Computed values

- WSb₁₄O₂₄ [No. 1]: HSEsol calculated Eg (direct) 3.90 eV, calculated Eg^SOC 3.78 eV, volumetric mass density 5.55 g/cm^3, formation energy ΔEcp relative to the most competing phases 71 meV/atom
- Ba₂NiCu₃Si₂ [No. 156]: DFT-r2SCAN volume per atom 20.8 A^3/atom
- CaScGa₂Al₂ [No. 164]: DFT-r2SCAN volume per atom 20.1 A^3/atom
- Sc4Ir2Ag [R-3m]: DFT-r2SCAN (remark: metallic, and in good metals electrons carry most of the heat) B/G 2.92, longitudinal wave velocity 4.60 km s⁻¹, vt 2.23 km s⁻¹, mean sound velocity vm 2.51 km s⁻¹, T_Debye 278 K, minimum lattice thermal conductivity 0.70 W/(m·K)
- Ca₂Pt₆ZnB [No. 166]: DFT-r2SCAN interband part of Im ε(ω) at a photon energy of 0.5 eV 23, interband part of Im ε(ω) at a photon energy of 0.75 eV 23, interband part of Im ε(ω) at a photon energy of 1 eV 19, interband part of Im ε(ω) at a photon energy of 1.25 eV 24, interband part of Im ε(ω) at a photon energy of 1.5 eV 29, interband part of Im ε(ω) at a photon energy of 2 eV 20
- ThIrAl [No. 189], neutral Th-site vacancy, Th-rich: DFT-r2SCAN formation energy of the unrelaxed defect 4.50 eV
- Ba₄SiSeI₂ [No. 10]: r²SCAN+rVV10 volume per atom 41.5 A^3/atom
- Mg₂HfGeO₆ [No. 146], +2.4% uniaxial strain along [0001]: MN12-SX calculated Eg (direct) 5.804 eV